## cubic Ga3 In1 Sb4 (No. 215), migration of the In vacancy, ion charge: 3, path: the easiest
r²SCAN+rVV10 on a learned potential's paths results
migration energy for hops restricted to the diffusing species' own sites: 3.10 eV